With r2SCAN, we obtain for nickel zinc nitride (Ni34Zn12N11) (space group Amm2) a magnetic moment per atom of 0.00 μ_B/atom. With r²SCAN+rVV10, we obtain for C15H10BrFO2S (space group P-1) an average net Bader charge per C atom of 0.07 e, an average net Bader charge per H atom of 0.08 e, an average net Bader charge per O atom of -1.24 e, an average net Bader charge per S atom of 1.41 e, an average net Bader charge per Br atom of -0.07 e and an average net Bader charge per F atom of -0.70 e. With r²SCAN+rVV10, we obtain for cesium titanium telluride (Cs2TiTe3) (space group Cmcm) a c-axis electron effective mass of 0.26 m_e, a conduction-band effective mass along a of 27 m_e and an electron effective mass along b of 40 m_e. With r²SCAN+rVV10 shifted to the HSE06 gap, we obtain for Rb3PbGe2Cl9 (space group P-3m1) a static index of refraction (electronic only) of 2.16, an electronic contribution to the dielectric constant of 4.66, an index of refraction n for 589 nm light of 2.42, a long-wavelength refractive-index anisotropy of 0.009, a Δn at 589 nm of 0.026 and a photon energy at which the direct absorption coefficient reaches 1 μm⁻¹ of 1.67 eV. With r2SCAN, we obtain for Ba3InCl3F6 (space group P63/m) an electron Fröhlich coupling constant of 4.67, an electron polaron binding energy of 161 meV, a polaron-renormalized electron effective mass of 2.6 m_e, a Frohlich coupling strength for holes of 9.11 and a mean longitudinal optical phonon energy of 32 meV. With r2SCAN, we obtain for NaIO3 (space group P63) a conduction-band effective mass of 1.50 m_e. With PBEsol, we obtain for lead zirconium oxide (PbZrO3) (space group P21/m) a Hill shear modulus of 46.80 GPa, a Hill-averaged Young's modulus of 121.9 GPa, a Poisson's ratio (Voigt–Reuss–Hill average) of 0.302, an isotropic aggregate VP of 4.433 km/s and a polycrystalline transverse sound velocity of 2.361 km/s. Calculations on CrNbVO6 (space group P42nm) with r²SCAN+U yield a magnetic moment per atom of 0.44 μ_B/atom. Calculations on hafnium zirconium sulfide (HfZr2S6) (space group P-31m) with PET-OMat-S+D3(BJ) (machine-learned potential) yield a mean atomic volume of 21.7 Å3/atom. With r2SCAN, we obtain for K2FeGeTe4 (space group I-42m) (-1% [001] uniaxial strain) a unit cell dimension a of 8.610 Å, a c-axis length of 7.050 Å, a mass density of 4.557 g/cm^3, a mean nearest-neighbour distance of 2.858 Å, a shortest Ge–neighbor distance in the first coordination shell of 2.647 Å and a largest Ge–ligand distance in the first coordination shell of 2.647 Å. With r²SCAN with HSE06 band edges, we obtain for a substitutional nitrogen impurity at the oxygen site in tetragonal zircon BiVO4 (space group I41/amd) (in the growth environment that most promotes this defect) a defect formation energy with EF halfway between the VBM and CBM of 2.84 eV. With r2SCAN, we obtain for K5Pr4Si4O16F (space group I-4) a conduction-band effective mass of 1.00 m_e. With r2SCAN, we obtain for NiRhCuSb (space group F-43m) a reflectivity at 450 nm of 40 %, a reflectivity at 550 nm of 38 %, a reflectivity at 633 nm of 43 % and a reflectivity at 650 nm of 47 %. Calculations on a (110)-oriented intermetallic SrY2Ni4Ga2 surface (space group C2/m) (7.6 Å thin film) with r²SCAN+rVV10 yield a surface formation energy of 1.63 J/m^2. With r²SCAN + spin-orbit coupling, we obtain for C13H13NO2S (space group P-1) a SOC-corrected r2SCAN band gap of 2.87 eV. With r2SCAN, we obtain for iron gallium nitride (Fe7GaN2) (space group Fm-3m) a ratio of absorption cross-section to particle volume for a small sphere suspended in water at wavelengths of 400 to 700 nm of 14 μm²/μm³ and a ratio of absorption cross-section to particle volume for a small sphere suspended in water at wavelengths of 700 to 1350 nm of 5.7 μm²/μm³.